Computed values

| formula | space group | functional | remark | magnetic moment [μB/formula unit] |
|---|---|---|---|---|
| Tm2O2(CN2) | P-3m1 | DFT (r2SCAN) | 4f moments left out | 0.00 |